{"compound": "Ta5W5N12", "space_group": "#150", "method": "MACE-MPA-0 (machine-learned potential)", "volume of the conventional unit cell [Å³]": 237.1, "number of formula units Z": 1}
{"compound": "TaV2Ni6Hg3", "space_group": "Cmmm", "method": "BEEF-vdW", "volume of the conventional unit cell [Å³]": 355.4, "number of atoms in the cell": 24}
{"compound": "CdSb2O6", "space_group": "#193", "method": "PBEsol", "volume of the conventional unit cell (18 atoms) [Å³]": 237.2}
{"compound": "Ba2SiGeO6", "space_group": "Fm-3m", "method": "rigid-ion Morse (force field)", "volume of the conventional unit cell [Å³]": 466.7, "number of formula units Z": 4, "volume per atom [Å³]": 11.67}
{"compound": "BiSc2AlTe5", "space_group": "P3m1", "method": "r2SCAN+rVV10", "volume of the conventional unit cell (27 atoms) [Å³]": 838.4, "volume per atom [Å³]": 31.05}
{"compound": "SnGe7", "space_group": "P-43m", "method": "BEEF-vdW", "volume of the conventional unit cell [Å³]": 207.8, "number of atoms in the cell": 8, "volume per atom [Å³]": 25.98}
{"compound": "AuIn", "space_group": "#221", "method": "MACE-MPA-0 (machine-learned potential)", "volume of the conventional unit cell (Z = 1) [Å³]": 42.38}
{"compound": "PrBi8Fe7(BO3)16", "space_group": "#146", "method": "r2SCAN+U", "volume of the conventional unit cell (hexagonal axes) [Å³]": 2671, "number of atoms in the cell": 240}
{"compound": "Ru2VO6", "space_group": "P21", "method": "r2SCAN+U", "volume of the conventional unit cell [Å³]": 185.2, "number of atoms in the cell": 18}
{"compound": "GaAl3PAs3", "space_group": "Pmm2", "method": "GFN1-xTB (tight binding)", "volume of the conventional unit cell [Å³]": 175.7, "number of formula units Z": 1}
{"compound": "Sc6Fe2Zn", "space_group": "#71", "method": "r2SCAN", "volume of the conventional unit cell (Z = 4) [Å³]": 723.6}
{"compound": "fcc Ca", "space_group": "Fm-3m", "method": "SevenNet-l3i5 (machine-learned potential)", "volume of the conventional unit cell [Å³]": 169.1, "number of atoms in the cell": 4, "volume per atom [Å³]": 42.28}
{"compound": "Ir2NiCuAl8", "space_group": "#21", "method": "PBEsol", "volume of the conventional unit cell (Z = 2) [Å³]": 357.6}
{"compound": "Sn5C3", "space_group": "#8", "method": "PET-OMat-S (machine-learned potential)", "volume of the conventional unit cell (Z = 2) [Å³]": 334.3}
{"compound": "In5Ga3Te20", "space_group": "#82", "method": "r2SCAN+rVV10", "volume of the conventional unit cell (56 atoms) [Å³]": 1865, "volume per atom [Å³]": 33.30}
{"compound": "YAg2Si2", "space_group": "#139", "method": "r2SCAN", "volume of the conventional unit cell (Z = 2) [Å³]": 183.7}